crystal	symmetry	case	functional	remark	result	experimental value
rock-salt NiO	-	-	PBE0	-	m_spin(Ni) 1.68 Bohr magnetons	ordered moment 2 μB (rock salt, for Ni)
CaAgSeCl	R-3m	+3% biaxial strain in the (0001) plane	rVV10	without LO-TO splitting	highest-frequency Γ mode without LO–TO splitting 228 cm⁻¹	-
K2In2As2O	C2/m	-	SevenNet-l3i5+D3(BJ) (machine-learned potential)	-	modulus of rigidity (Hill average) 12.69 GPa; VRH Young's modulus 32.39 GPa; frequency of the highest optical mode at Γ in the computed cell 514.9 cm⁻¹; ν (Hill average) 0.276; longitudinal acoustic velocity (polycrystalline average) 3.022 km/s; isotropic aggregate VS 1.681 km/s	-
Rb2AgInSb2	Ibam	-	r²SCAN+rVV10	-	bulk modulus 25 GPa	-